Task: estimate the r²SCAN result for GeRuO4 (No. 109).
Answer: cell volume V 239.0 Å³ and number of atoms in the cell 24

Task: estimate the LDA result for Ge3ZrO8 (No. 115).
Answer: cell volume V (12 atoms) 118.8 Å³

Q: What does rVV10 give for C28H24N2O4S4 (No. 2) (remark: doubtful: the cell isn't fully relaxed)?
A: The cell volume V (62 atoms) is 621.6 Å³.

Q: What does PBE give for ZnMg3O4 (No. 44)?
A: The cell volume V is 183.3 Å³ and the number of formula units Z is 2.

Q: What does vdW-DF-cx give for IrO2 (P42/mnm)?
A: The cell volume V (6 atoms) is 63.60 Å³.

Task: estimate the r²SCAN result for ordered Hf0.5Ti0.5N (No. 141).
Answer: cell volume V (16 atoms) 170.4 Å³ and volume per atom 10.65 Å³

Task: estimate the PBEsol result for Heusler AlFe2Cr.
Answer: cell volume V (16 atoms) 175.3 Å³

Q: What does r2SCAN+rVV10 give for AcWN3 (R3c)?
A: The cell volume V (hexagonal axes) is 403.2 Å³ and the number of formula units Z is 6.

Task: estimate the PBE result for Co2LaSb2 (No. 129).
Answer: cell volume V 201.2 Å³ and number of atoms in the cell 10

Task: estimate the r2SCAN+rVV10 result for Bi2Ga3CuTe2 (No. 115).
Answer: cell volume V (Z = 1) 233.9 Å³

Task: estimate the r²SCAN result for TeSe3O12 (No. 3).
Answer: cell volume V 176.5 Å³ and number of atoms in the cell 16

Task: estimate the r²SCAN result for orthorhombic IrV.
Answer: cell volume V (8 atoms) 108.7 Å³

Task: estimate the MACE-MPA-0 (machine-learned potential) result for alpha-AgGaO2 (R-3m).
Answer: cell volume V (hexagonal axes, Z = 3) 150.7 Å³

Task: estimate the PBE result for Lu4S5O (Cm).
Answer: cell volume V (20 atoms) 420.6 Å³ and volume per atom 21.03 Å³

Q: What does MACE-MPA-0 (machine-learned potential) give for AlAgSr2 (No. 225)?
A: The cell volume V (Z = 4) is 508.2 Å³ and the volume per atom is 31.76 Å³.

Q: What does PBEsol give for HfZrGa (Ima2)?
A: The cell volume V is 232.9 Å³, the number of atoms in the cell is 12 and the volume per atom is 19.41 Å³.